Computed values

orthorhombic FeSi2 / BLYP / cell volume V (Z = 16) 627.4 Å³
TiGeTe4 (#36) / r2SCAN+rVV10 / cell volume V 679.0 Å³ / number of formula units Z 4
NdAlBi2 (#2) / r2SCAN+rVV10 / cell volume V (Z = 20) 2230 Å³
Li3NbS4 (#215) / DFT (PBEsol) / cell volume V 220.1 Å³ / number of atoms in the cell 8